Calculations on PdPtI4 (palladium platinum iodide) in C2221 with HSE06+D3 yield a volume of 30.5 Å³ per atom.